Computed values

K5BrCl4 (space group C2/m) by r²SCAN+rVV10 -> CBM effective mass 0.44 m_e
PbCdGeO5 (space group C2/c) by r²SCAN -> CBM effective mass 0.24 m_e
C₁₆H₁₅N₃OS (space group P-1, #2) by r²SCAN+rVV10 -> CBM effective mass 3.10 m_e
FeTaO4 (space group Cmmm) by r²SCAN+U -> CBM effective mass 3.50 m_e